| compound | symmetry | method | unit cell volume (6 atoms) [Å³] | volume per atom [Å³] |
|---|---|---|---|---|
| Mo2Cr | #139 | GGA-PBEsol | 84.42 | 14.07 |